First-principles data

[DFT (r2SCAN)] Al7Sn3 [C2/m]: volume of the conventional unit cell = 390.2 Å³, number of atoms in the cell = 20, volume per atom = 19.51 Å³
[rigid-ion Morse (force field)] MgTiO3 [Cmcm]: volume of the conventional unit cell = 201.5 Å³, number of atoms in the cell = 20
[BLYP] ScRhNiIn [F-43m]: volume of the conventional unit cell = 272.0 Å³, number of atoms in the cell = 16
[hybrid DFT (HSE06)] MgIn2GeN4 [I-42m]: volume of the conventional unit cell = 216.2 Å³, number of atoms in the cell = 16, volume per atom = 13.51 Å³
[MACE-MPA-0 (machine-learned potential)] Tl3AsSe2S [Cm]: volume of the conventional unit cell (14 atoms) = 436.3 Å³
[DFT (r2SCAN)] Ti2AuAl [P4/mmm]: volume of the conventional unit cell (4 atoms) = 65.32 Å³
[MACE-MPA-0 (machine-learned potential)] PbSnSTe [R3m]: volume of the conventional unit cell (hexagonal axes, 12 atoms) = 367.0 Å³, volume per atom = 30.59 Å³
[MACE-MPA-0 (machine-learned potential)] Na2Ga2O2SSe [Pm]: volume of the conventional unit cell = 158.2 Å³, number of atoms in the cell = 8
[DFT (LDA)] Y2ScGaN4 [R3m]: volume of the conventional unit cell (hexagonal axes) = 287.3 Å³, number of formula units Z = 3
[optB88-vdW] LaAu3SiAl [P2/m]: volume of the conventional unit cell = 121.4 Å³, number of atoms in the cell = 6
[vdW-DF-cx] GaMo4S8 [F-43m]: volume of the conventional unit cell = 911.6 Å³, number of formula units Z = 4
[DFT-PBEsol] MgZn5P [P4/mmm]: volume of the conventional unit cell (7 atoms) = 111.3 Å³, volume per atom = 15.89 Å³